r2SCAN+rVV10 run on ZnLaCsTe3 [Cmcm] finished: total magnetic moment per formula unit = 0.00 μ_B
HSE06 run on Ti7FeN2 [Fm-3m] (remark: not the ground state) finished: magnetic moment = 2.94 μB per formula unit
r2SCAN run on Ti9Sn2Si2C6 [P-3m1] finished: total magnetic moment per formula unit = 0.00 μ_B
r2SCAN+D4 run on Bi4Se3S3 [Pmc21] finished: total magnetic moment = 0.00 μB/formula unit
r2SCAN+rVV10 run on Y4SiSe2 [Cmcm] finished: total magnetic moment = 0.00 μB/formula unit
PBEsol+U run on VAlO3 [P21/m] (remark: not the ground state) finished: net magnetic moment = 2.0 μB per formula unit
HSE12 run on SnCuO2 [C2/m] finished: magnetic moment per formula unit = 0.00 μB
TASK run on Ti2VS3Se3 [P3m1] (remark: another spin order may be lower) finished: total spin moment = 1.09 μB/formula unit
r2SCAN run on Al5FeY [P4/mmm] finished: magnetic moment = 0.00 μB/formula unit
PBE run on Co3N [P6322] (remark: other calculations of this phase find no net moment) finished: total spin moment = 2.92 μB/formula unit
r2SCAN+rVV10 run on Cu2MoSe4 [P-42c] finished: net magnetic moment = 0.00 μB/formula unit
r2SCAN+rVV10 run on LaH2 [P-3m1] finished: net moment = 0.50 μB/formula unit
r2SCAN+rVV10 run on InGeTe3 [P-31m] finished: net magnetic moment = 0.00 μB/formula unit
mTASK run on HfZrMoTiO8 [P222] (remark: another spin order may be lower) finished: net moment per formula unit = 2.00 μB
r2SCAN+rVV10 run on NpAgBaSe3 [Cmcm] finished: net moment = 4.00 μB/formula unit
PBEsol+SOC run on Co5Hf [Cmmm] finished: net magnetic moment = 5.65 μB per formula unit
HSE06 run on Mn4SrBaO6 [C2/m] (remark: another spin order may be lower) finished: total magnetic moment = 19.98 μB/formula unit
PBEsol run on TiKTe2 [R3m] (remark: other calculations of this phase find no net moment) finished: total spin moment per formula unit = 0.94 μB
r2SCAN run on Sc3O6B [Cm] finished: total spin moment = 0.00 μB/formula unit
r2SCAN+U+rVV10 run on CuAlO5As [P21/m] finished: magnetic moment = 0.00 μB/formula unit
r2SCAN run on Fe17Sc2C3 [R-3m] (remark: another spin order may be lower) finished: total magnetic moment = 38.52 μB/formula unit
r2SCAN run on FeTaSi [Pnma] finished: total magnetic moment = 0.00 μB/formula unit
r2SCAN+rVV10 run on USc3Rb4Se8 [R-3m] finished: total magnetic moment per formula unit = 3.00 μB
r2SCAN run on Ti4Rh4InSb3 [P-43m] finished: magnetic moment = 1.95 μB/formula unit
PBE run on Ba2TlO [I4/mcm] finished: magnetic moment = 0.00 μB per formula unit
r2SCAN+rVV10 run on In3BiTe6 [P-31m] finished: magnetic moment per formula unit = 0.00 μB
PBEsol+SOC run on CoLi7 [Fm-3m] (remark: not the ground state) finished: total magnetic moment = 0.71 μB per formula unit
revTPSS run on Rh40Ta15Ge8 [Cm] finished: total spin moment = 0.00 μB/formula unit
r2SCAN run on Fe2CrI6 [C2/m] (remark: another spin order may be lower) finished: net moment per formula unit = 11.68 μB
r2SCAN run on Pt5FeP [P4/mmm] finished: magnetic moment = 0.00 μB/formula unit
r2SCAN+rVV10 run on BPH4 [Amm2] finished: total magnetic moment per formula unit = 0.00 μ_B
r2SCAN+U run on WTlKF6 [P-31c] finished: magnetic moment per formula unit = 2.00 μB